Simulation summary

compound	space group	method	result
PSY2	R-3m	r2SCAN meta-GGA	unit-cell volume (hexagonal axes, 12 atoms) 265.0 Å³
tungsten(IV) sulfide (WS2)	P-6m2	CHGNet 0.3.0+D3(BJ) (machine-learned potential)	unit cell volume (9 atoms) 162.1 Å³; volume per atom 18.01 Å³
Cl6GeHf	P-31c	r2SCAN+rVV10	unit cell volume 427.5 Å³; number of formula units Z 2
Pb3SSe2	I4/mmm	r2SCAN meta-GGA	unit cell volume (12 atoms) 342.7 Å³
CoFeLi2O4	C2/m	MACE-MPA-0 (machine-learned potential)	volume of the unit cell 147.4 Å³; number of formula units Z 2
Ba2RhGa	R3m	r2SCAN+rVV10	volume of the unit cell (hexagonal axes, Z = 3) 435.5 Å³
CaLi2O7Ta2	I4/mmm	r2SCAN meta-GGA	unit cell volume 279.8 Å³; number of atoms in the cell 24
Hg2PbP2	P-4m2	PET-MAD-S 1.6 (machine-learned potential)	unit-cell volume (Z = 1) 118.2 Å³
NSbTh	P4/nmm	r2SCAN meta-GGA	cell volume V 128.6 Å³; number of formula units Z 2
Al3Nb12Sn	Pmmm	r2SCAN meta-GGA	cell volume V (Z = 1) 283.8 Å³; volume per atom 17.74 Å³
AsCu5Ti	P4/mmm	r2SCAN meta-GGA	cell volume V (Z = 1) 97.66 Å³
MgSc2O4	Cmcm	GGA-PBEsol	unit cell volume (Z = 4) 302.1 Å³; volume per atom 10.79 Å³
GeHfS6Si	P2	GGA-PBE	volume of the unit cell (9 atoms) 293.9 Å³
AgSc2Sn	Fm-3m	r2SCAN-L	unit cell volume 338.4 Å³; number of formula units Z 4; volume per atom 21.15 Å³
NbO6SnTa	Cm	r2SCAN+rVV10	unit cell volume 260.8 Å³; number of atoms in the cell 18
Al2Co	I4/mmm	HISS	volume of the unit cell 73.26 Å³; number of atoms in the cell 6